Computed values

Na<sub>2</sub>NiBiF<sub>7</sub> (space group Ima2) | PBE+U | magnetic moment 0.00 μB/formula unit
TaV2O6 (space group Pc) | r2SCAN+U | magnetic moment 3.00 μB/formula unit